Computed values

When MgZn3Sb3 (space group R-3) is calculated with r2SCAN, the maximum ρλ over the transport axes is 47.5 ×10⁻¹⁶ Ω m².
When calcium gallium silicide (Ca2GaSi2) (space group C2/m, no. 12) is calculated with r2SCAN, the maximum ρλ over the transport axes is 57.9 ×10⁻¹⁶ Ω m².
When intermetallic Sc6RhAu5 (space group Cmmm, no. 65) is calculated with r2SCAN, the maximum ρλ over the transport axes is 15.3 ×10⁻¹⁶ Ω m².
We ran r²SCAN+rVV10 on silver tin telluride (AgSn4Te5) (space group I4/mmm, no. 139) and found that its maximum ρλ over the transport axes is 29.4 ×10⁻¹⁶ Ω m².
When intermetallic Sr4Ag3Al (space group Pmm2, no. 25) is calculated with r2SCAN, the maximum ρλ over the transport axes is 35.7 ×10⁻¹⁶ Ω m².
When Hf2CrZn (space group P4/mmm) is calculated with r2SCAN, the maximum ρλ over the transport axes is 24.1 ×10⁻¹⁶ Ω m² and the current spin polarisation P is -16 %.
We ran r2SCAN on scandium aluminum germanide (ScAlGe) (space group Pnma, no. 62) and found that its maximum ρλ over the transport axes is 36.3 ×10⁻¹⁶ Ω m².
We ran r²SCAN+rVV10 on mercury tin sulfide (Hg2SnS) (space group P21/m, no. 11) and found that its maximum ρλ over the transport axes is 87.1 ×10⁻¹⁶ Ω m².
When lanthanum aluminum silicide (La2Al2Si) (space group Cmcm, no. 63) is calculated with r2SCAN, the maximum ρλ over the transport axes is 68.4 ×10⁻¹⁶ Ω m² and the current spin polarisation P is 27 %.
We ran r2SCAN on intermetallic Zr4PdAl (space group I422, no. 97) and found that its maximum ρλ over the transport axes is 24.4 ×10⁻¹⁶ Ω m².
When intermetallic Ca4AuSn3 (space group Pmm2, no. 25) is calculated with r2SCAN, the maximum ρλ over the transport axes is 83.2 ×10⁻¹⁶ Ω m².
We ran r2SCAN on Mo2Ga4Al3 (space group C2/m) and found that its maximum ρλ over the transport axes is 27.7 ×10⁻¹⁶ Ω m².
When Y6FeGe2 (space group P-62m) is calculated with r2SCAN, the maximum ρλ over the transport axes is 54.7 ×10⁻¹⁶ Ω m² and the current spin polarisation P is 24 %.
We ran r2SCAN on yttrium tin carbide (Y10Sn4C3) (space group I4/mmm, no. 139) and found that its maximum ρλ over the transport axes is 127 ×10⁻¹⁶ Ω m².
We ran r2SCAN on intermetallic CaCu3Zn2 (space group P6/mmm, no. 191) and found that its maximum ρλ over the transport axes is 12.5 ×10⁻¹⁶ Ω m².
When chromium cobalt boride (Cr9CoB6) (space group I4/m, no. 87) is calculated with r2SCAN, the maximum ρλ over the transport axes is 33.9 ×10⁻¹⁶ Ω m².
We ran r2SCAN on intermetallic Ca2LaAl6 (space group P6/mmm, no. 191) and found that its maximum ρλ over the transport axes is 24.3 ×10⁻¹⁶ Ω m².
We ran r2SCAN on intermetallic W13Mo3 (space group Amm2, no. 38) and found that its maximum ρλ over the transport axes is 10.1 ×10⁻¹⁶ Ω m².
When calcium scandium aluminum oxide (CaSc2AlO) (space group P4/mmm, no. 123) is calculated with r2SCAN, the maximum ρλ over the transport axes is 27.3 ×10⁻¹⁶ Ω m².
We ran r2SCAN on intermetallic Ti3Nb3Sn2 (space group R32, no. 155) and found that its maximum ρλ over the transport axes is 13.8 ×10⁻¹⁶ Ω m² and its current spin polarisation P is 11 %.
When tantalum niobium ruthenium boride (TaNb2Ru5B2) (space group P4/mbm, no. 127) is calculated with r2SCAN, the maximum ρλ over the transport axes is 96.0 ×10⁻¹⁶ Ω m².
When lanthanum nickel tin antimonide (La2Ni4SnSb3) (space group P-4m2, no. 115) is calculated with r2SCAN, the maximum ρλ over the transport axes is 24.0 ×10⁻¹⁶ Ω m².
We ran r2SCAN on intermetallic SrLa2Zn2Ga2 (space group R-3m, no. 166) and found that its maximum ρλ over the transport axes is 111 ×10⁻¹⁶ Ω m².
We ran r2SCAN on Mn2PtGa (space group P4/mmm) and found that its maximum ρλ over the transport axes is 24.5 ×10⁻¹⁶ Ω m².
When strontium silver aluminum selenide (SrAg2AlSe4) (space group I222, no. 23) is calculated with r²SCAN+rVV10, the maximum ρλ over the transport axes is 50.3 ×10⁻¹⁶ Ω m².
We ran r2SCAN on intermetallic ZrRh5Ga4 (space group P4/mmm, no. 123) and found that its maximum ρλ over the transport axes is 26.9 ×10⁻¹⁶ Ω m².
When intermetallic Sc6Ir5Ag (space group Immm, no. 71) is calculated with r2SCAN, the maximum ρλ over the transport axes is 30.0 ×10⁻¹⁶ Ω m².
When Pd4GeSi (space group Pnma) is calculated with r2SCAN, the maximum ρλ over the transport axes is 26.4 ×10⁻¹⁶ Ω m².
When Ba6Pt3Sb (space group P21/m) is calculated with r2SCAN, the maximum ρλ over the transport axes is 105 ×10⁻¹⁶ Ω m².
We ran r2SCAN on BaMg3Pt2 (space group C2/m) and found that its maximum ρλ over the transport axes is 45.6 ×10⁻¹⁶ Ω m².
We ran r2SCAN on Rh3Ir (space group I4/mmm) and found that its maximum ρλ over the transport axes is 4.61 ×10⁻¹⁶ Ω m².
We ran r²SCAN+rVV10 on As4Te3 (space group R-3m, no. 166) and found that its maximum ρλ over the transport axes is 535 ×10⁻¹⁶ Ω m².